First-principles data

trigonal MgCd7O8 [P3m1] by derived from AMSET without the carriers' screening of phonons (r2SCAN's bands fitted to HSE06's, with spin-orbit coupling), and from the phonons' Boltzmann equation (r2SCAN) => peak figure of merit with holes at 600 K for the lattice scaled from 300 K 0.123
tetragonal Cu2MgGeTe4 [I-42m] by derived from AMSET without the carriers' screening of phonons (r2SCAN's bands fitted to HSE06's, with spin-orbit coupling), and from the phonons' Boltzmann equation (r2SCAN+rVV10) => peak figure of merit with holes at 600 K for the lattice scaled from 300 K 0.57
monoclinic Ge2SiS6 [C2/c] by derived from AMSET without the carriers' screening of phonons (r2SCAN's bands fitted to HSE06's, with spin-orbit coupling), and from the phonons' Boltzmann equation (r2SCAN+rVV10) => peak figure of merit with holes at 600 K for the lattice scaled from 300 K 0.173
hexagonal WTe2 (tungsten telluride) [P63/mmc], temperature: 300 by derived from AMSET without the carriers' screening of phonons (r2SCAN's bands fitted to HSE06's, with spin-orbit coupling), and from the phonons' Boltzmann equation (r2SCAN+rVV10) => peak figure of merit with holes at 600 K for the lattice scaled from 300 K 0.31
tetragonal BaZrN2 [P4/nmm] by derived from AMSET without the carriers' screening of phonons (r2SCAN's bands fitted to HSE06's, with spin-orbit coupling), and from the phonons' Boltzmann equation (r2SCAN) => peak figure of merit with holes at 600 K for the lattice scaled from 300 K 0.24